{"formula": "Ba2PaIrS6", "sg": "Fm-3m", "xc": "r²SCAN", "formation energy relative to the convex hull [meV/atom]": 52, "cohesive energy (E_coh) [eV/atom]": 5.28, "density [g/cm^3]": 6.13, "spin-orbit-corrected formation energy per atom [eV/atom]": -1.764}
{"formula": "RbBa2TaO5", "sg": "Immm", "xc": "r²SCAN", "electron effective mass along [001] [m₀]": 0.94, "electron m* (∥ b) [m₀]": 1.4, "electron effective mass along [100] [m₀]": 7.1}
{"formula": "BaLa2Ge2S8", "sg": "Cc", "xc": "r2SCAN+rVV10", "n-type DOS effective mass [m₀]": 2.6, "N_c at 300 K [cm⁻³]": 1.1e+20, "energy separation between the two lowest conduction bands [eV]": 0.00, "hole eff. mass [m₀]": 4.6, "density of states effective mass of holes [m₀]": 9.9, "effective density of states in the valence band at 300 K [cm⁻³]": 7.8e+20}
{"formula": "Sr6CaSn(BO3)6", "sg": "R-3", "case": "119Sn Mössbauer spectrum", "xc": "r²SCAN", "Sn Mössbauer shift δ (w.r.t. CaSnO₃ or SnO₂) [mm/s]": 0.04, "nuclear quadrupole splitting of Sn [mm/s]": -0.22, "electric field gradient (EFG) V_zz at tin nuclei [×10²¹ V/m²]": 2.62, "η of the EFG at Sn": 0.00}
{"formula": "PbCoSc₂", "sg": "P4/mmm", "xc": "DFT-LDA", "average volume per atom [Å³ per atom]": 19}
{"formula": "CoErSi₂", "sg": "Cmcm", "xc": "HISS", "net spin moment [Bohr magnetons per atom]": 0.8}
{"formula": "SrGeTeO₆", "sg": "P312", "case": "Sb-for-Te substitution", "xc": "r2SCAN with HSE06 band edges", "remark": "further charges may be stable", "zero-phonon energy for electron capture at a centre of charge 0 [eV]": 3.23, "Franck-Condon shift d_FC for capture of an electron by a center of charge 0 [eV]": 1.31, "average phonon energy for electron capture in charge state 0 [meV]": 54, "lower bound on the Huang–Rhys factor S for electron capture in charge state 0": 24.5, "classical energy barrier to non-radiative electron capture by the defect in charge state 0 [eV]": 0.70, "photoluminescence peak energy for radiative recombination of a conduction-band electron with the defect in charge state 0 [eV]": 1.92}
{"formula": "Al₄AuLaSi₂", "sg": "R3̄m", "xc": "r²SCAN", "400–700 nm absorption cross section per volume of a sphere in water in the small-particle limit [μm²/μm³]": 11, "700–1350 nm absorption cross section per volume of a sphere in water in the small-particle limit [μm²/μm³]": 5.8}
{"formula": "AgRhSr₂", "sg": "P4/mmm", "xc": "r²SCAN", "R at λ = 450 nm [%]": 58, "R at λ = 550 nm [%]": 62, "R at λ = 633 nm [%]": 60, "R at λ = 650 nm [%]": 59}
{"formula": "BaMg₂P₂O₈", "sg": "R3̄", "case": "(011̄2) surface plane, outermost layer O, subsurface Mg, O and O", "xc": "r²SCAN", "outward relaxation of surface O atoms relative to the slab center [Å]": 0.04}
{"formula": "SnCaLi₂GeTe₄", "sg": "Cm", "xc": "r2SCANh", "calculated smallest valence-to-conduction band separation at the same k-point [eV]": 1.41, "density [g/cm^3]": 4.91}
{"formula": "Zn₃(BO₃)₂ (zinc orthoborate)", "sg": "P1̄", "case": "p-type carriers", "xc": "r2SCAN with spin–orbit coupling", "thermopower at 300 K for a doping level of 1e+18 cm⁻³ [μV K⁻¹]": 694, "thermopower at 300 K for a doping level of 1e+19 cm⁻³ [μV K⁻¹]": 496, "thermopower at 300 K for a doping level of 1e+20 cm⁻³ [μV K⁻¹]": 297, "thermopower at 300 K for a doping level of 1e+21 cm⁻³ [μV K⁻¹]": 102}